2H-CuScO2 (P63/mmc), temperature: 300 by r2SCAN+U → share of the heat-carrying phonons' scattering that is by four-phonon collisions at 300 K by the Boltzmann equation in r2SCAN+U 12.0 %, free path beyond which half of the heat is carried at 300 K by the Boltzmann equation in r2SCAN+U 97.7 nm